Computed values

PBE predicts that Pr2Co2Al (Immm, no. 71) (remark: 4f moments left out) has a net magnetic moment of 0.00 μB/formula unit.